C4H12Si (space group Pnma) | HSE06+BSE | binding energy of the first direct exciton 1.176 eV | energy of the first bright exciton 6.034 eV | index of refraction at 589 nm (excitons included) 1.643
TlSbCl6 (space group C2/m) | HSE06+BSE | binding energy of the first direct exciton 1.681 eV | energy of the first bright exciton 1.907 eV
SO3 (space group P21/c), -1% [001] uniaxial strain | HSE06+BSE | binding energy of the first direct exciton 2.187 eV | energy of the first bright exciton 5.851 eV | index of refraction at 589 nm (excitons included) 1.706
NbK3O4 (space group Imm2) | HSE06+BSE | binding energy of the first direct exciton 1.169 eV | index of refraction at 589 nm (excitons included) 1.697
ZnSrB2O5 (space group C2) | G0W0+BSE | binding energy of the first direct exciton 0.933 eV | energy of the first bright exciton 5.869 eV | index of refraction at 589 nm (excitons included) 1.707
MgYScHfO6 (space group R3), -2.4% biaxial strain in the (0001) plane | HSE06+BSE | binding energy of the first direct exciton 0.955 eV | energy of the first bright exciton 5.505 eV | index of refraction at 589 nm (excitons included) 2.081
TaLaBa2O6 (space group C2/m) | HSE06+BSE (remark: doubtful) | binding energy of the first direct exciton 0.607 eV | index of refraction at 589 nm (excitons included) 2.184
Ba2YSbO6 (space group R-3) | HSE06+BSE | binding energy of the first direct exciton 0.722 eV | index of refraction at 589 nm (excitons included) 2.036
RbCsTeF6 (space group P3) | HSE06+BSE | binding energy of the first direct exciton 2.147 eV | energy of the first bright exciton 4.084 eV | index of refraction at 589 nm (excitons included) 1.688
PbInScCl6 (space group P312), +1.5% [0001] uniaxial strain | HSE06+BSE | binding energy of the first direct exciton 0.808 eV | energy of the first bright exciton 3.646 eV | index of refraction at 589 nm (excitons included) 2.188
TaVP2O10 (space group P4mm), at 6 GPa | HSE06+BSE | binding energy of the first direct exciton 0.968 eV | energy of the first bright exciton 2.628 eV
HfSn2F8 (space group C2/m) | HSE06+BSE | binding energy of the first direct exciton 1.201 eV | index of refraction at 589 nm (excitons included) 1.861
ZnLiNO4 (space group I-4) | HSE06+BSE | binding energy of the first direct exciton 1.515 eV | energy of the first bright exciton 5.726 eV | index of refraction at 589 nm (excitons included) 1.721
TiZn2O4 (space group Pbam), same cell size and shape as Zn2HfO4 | HSE06+BSE | binding energy of the first direct exciton 0.702 eV | energy of the first bright exciton 3.272 eV | index of refraction at 589 nm (excitons included) 2.333; vs lab value: unstrained TiZn2O4 (Fd-3m): refractive index = 2.17 (at 589 nm)
ZnAs2F12 (space group P-1), at 6 GPa | HSE06+BSE | binding energy of the first direct exciton 2.366 eV | energy of the first bright exciton 5.553 eV | index of refraction at 589 nm (excitons included) 1.588
YRbSe2 (space group R-3m) | HSE06+BSE | binding energy of the first direct exciton 0.454 eV | energy of the first bright exciton 3.174 eV | index of refraction at 589 nm (excitons included) 2.600